First-principles data

compound  symmetry  functional  result
KHgF₂  Pm, #6  r²SCAN  density of states effective mass for electrons 1.2 m0; conduction-band effective DOS at 300 K 3.3e+19 cm^-3; energy difference between the first and second conduction bands 1.85 eV; mh* 2.7 m0; effective hole mass for density of states calculations 7.0 m0; valence band effective density of states Nv at 300 K 4.6e+20 cm^-3
SmMoO4Cl  C2/m  r²SCAN  density of states effective mass for electrons 1.5 m0; conduction-band effective DOS at 300 K 4.4e+19 cm^-3; energy difference between the first and second conduction bands 0.37 eV; mh* 1.8 m0; effective hole mass for density of states calculations 9.9 m0; valence band effective density of states Nv at 300 K 7.8e+20 cm^-3
Rb₃AgF₆  P2₁/c, #14  r²SCAN  density of states effective mass for electrons 31 m0; conduction-band effective DOS at 300 K 4.4e+21 cm^-3; splitting between the lowest CB and the next like-spin CB 0.00 eV; effective hole mass for density of states calculations 36 m0; valence band effective density of states Nv at 300 K 5.5e+21 cm^-3; E(VB) − E(VB−1) in the spin channel of the valence-band maximum 0.00 eV
Y₂Ge₂O₇  P4₃2₁2, #96  r²SCAN  density of states effective mass for electrons 0.48 m0; conduction-band effective DOS at 300 K 8.3e+18 cm^-3; energy difference between the first and second conduction bands 1.03 eV; mh* 13 m0; effective hole mass for density of states calculations 13 m0; valence band effective density of states Nv at 300 K 1.1e+21 cm^-3
Cr₂O₃  R3̄, #148  r2SCAN+U  density of states effective mass for electrons 4.2 m0; conduction-band effective DOS at 300 K 2.2e+20 cm^-3; splitting between the lowest CB and the next like-spin CB 0.00 eV; energy distance to the bottom of the conduction band of opposite spin 0.57 eV; mh* 3.4 m0; effective hole mass for density of states calculations 4.5 m0
Y₃RhO₆  R3̄, #148  r²SCAN  density of states effective mass for electrons 7.9 m0; conduction-band effective DOS at 300 K 5.6e+20 cm^-3; energy difference between the first and second conduction bands 0.00 eV; mh* 6.3 m0; effective hole mass for density of states calculations 11 m0; valence band effective density of states Nv at 300 K 9.8e+20 cm^-3
CsNa₂WBr₈  P1̄, #2  r2SCAN+U+rVV10  density of states effective mass for electrons 4.3 m0; conduction-band effective DOS at 300 K 2.2e+20 cm^-3; splitting between the lowest CB and the next like-spin CB 0.14 eV; energy distance to the bottom of the conduction band of opposite spin 0.85 eV; mh* 3.3 m0; effective hole mass for density of states calculations 3.9 m0
AgPaSe₃  C2/m, #12  r2SCAN+rVV10  density of states effective mass for electrons 12 m0; conduction-band effective DOS at 300 K 1.1e+21 cm^-3; energy difference between the first and second conduction bands 0.00 eV; mh* 1.4 m0; effective hole mass for density of states calculations 2.4 m0; valence band effective density of states Nv at 300 K 9.2e+19 cm^-3